First-principles data

r²SCAN predicts that BeAu2F4 (I-42m) has a volume of the unit cell (Z = 2) of 201.6 Å³.

PBEsol predicts that MgCdSSe (R3m, No. 160) has a volume of the unit cell (hexagonal axes) of 304.4 Å³, a number of formula units Z of 3 and a volume per atom of 25.37 Å³.

r²SCAN gives ZnSi2O5 (P2_1, No. 4) a volume of the unit cell (Z = 8) of 848.6 Å³.

r²SCAN gives Ca2AuAs (Fm-3m) a volume of the unit cell of 378.1 Å³ and a number of formula units Z of 4.

r²SCAN+rVV10 gives HgNi7C32O32 (R3, No. 146) a volume of the unit cell (hexagonal axes, Z = 3) of 3624 Å³.

rSCAN predicts that Hf2MoPt (P4/mmm, No. 123) has a volume of the unit cell of 71.68 Å³, a number of formula units Z of 1 and a volume per atom of 17.92 Å³.

PBEsol predicts that TiSiN2O (Cm) has a volume of the unit cell of 261.0 Å³, a number of atoms in the cell of 20 and a volume per atom of 13.05 Å³.

r²SCAN gives Ga5Al3P8 (R3m, No. 160) a volume of the unit cell (hexagonal axes) of 977.8 Å³ and a number of formula units Z of 3.

r²SCAN gives hafnium(IV) sulfide (HfS2) (Pca2_1, No. 29) a volume of the unit cell (12 atoms) of 237.4 Å³ and a volume per atom of 19.78 Å³.

PBE predicts that barium diselenide (BaSe2) (C2/c, No. 15) has a volume of the unit cell (Z = 4) of 406.8 Å³ and a volume per atom of 33.90 Å³.

r²SCAN predicts that SrCaLa2CoTe2O12 (R3, No. 146) has a volume of the unit cell (hexagonal axes, 57 atoms) of 733.8 Å³.

rVV10 predicts that AlBNSb (P3m1, No. 156) has a volume of the unit cell of 128.3 Å³ and a number of formula units Z of 2.

LDA gives tripotassium arsenide (K3As) (P6_3/mmc, No. 194) a volume of the unit cell (8 atoms) of 269.7 Å³.

r²SCAN+rVV10 gives Sn3Te (P4/mmm, No. 123) a volume of the unit cell (Z = 1) of 117.9 Å³.

r²SCAN+rVV10 predicts that WMoO6 (Pc) has a volume of the unit cell (16 atoms) of 206.4 Å³ and a volume per atom of 12.90 Å³.

PET-OMat-S+D3(BJ) (machine-learned potential) gives In2Al5As7 (I-4m2) a volume of the unit cell (28 atoms) of 679.7 Å³.

OFR2 gives AgSeO4 (P-1, No. 2) a volume of the unit cell of 180.2 Å³ and a number of formula units Z of 2.

r²SCAN predicts that Ni2RuIrAl4 (R-3m, No. 166) has a volume of the unit cell (hexagonal axes) of 303.8 Å³ and a number of atoms in the cell of 24.

PBEsol predicts that PdNiBi (P-62m) has a volume of the unit cell of 154.7 Å³ and a number of atoms in the cell of 9.

r²SCAN predicts that VCrB4 (R3m, No. 160) has a volume of the unit cell (hexagonal axes) of 144.9 Å³ and a number of atoms in the cell of 18.

r²SCAN gives MnNi6Ge (Fm-3m, No. 225) a volume of the unit cell of 355.8 Å³ and a number of atoms in the cell of 32.

PET-OMAD-S (machine-learned potential) predicts that Li2BeSi (F-43m) has a volume of the unit cell (Z = 4) of 185.8 Å³.

r²SCAN+D3(BJ) gives phosphorus(III) iodide (PI3) (R-3, No. 148) a volume of the unit cell (hexagonal axes) of 950.3 Å³, a number of formula units Z of 6 and a volume per atom of 39.60 Å³.

SevenNet-l3i5 (machine-learned potential) predicts that CoInSn (P4/mbm, No. 127) has a volume of the unit cell (12 atoms) of 223.4 Å³.